Simulation summary

DFT-r2SCAN predicts that cubic V3Zn2N (space group P4_132) has a shear modulus of 136 GPa, a Young's modulus of 335 GPa, a Poisson ratio of 0.23, a density of 7.13 g/cm³, a hydrostatic bulk modulus of 210 GPa and a universal anisotropy index of 0.02.